Simulation summary

Task: estimate the HSE result for La<sub>2</sub>NiO<sub>2</sub> (I4/mmm).
Answer: cell volume 172.8 Å³ and number of atoms in the cell 10

Task: estimate the vdW-DF3-opt1 result for GaSnTe (R-3m).
Answer: cell volume (hexagonal axes) 574.0 Å³, number of atoms in the cell 18 and volume per atom 31.89 Å³

Q: What does TM give for TiMoInC (P6<sub>3</sub>mc)?
A: The cell volume V (8 atoms) is 115.6 Å³ and the volume per atom is 14.46 Å³.

Task: estimate the DFT-LDA result for MgSn<sub>2</sub> (R32).
Answer: unit cell volume (hexagonal axes, Z = 6) 436.7 Å³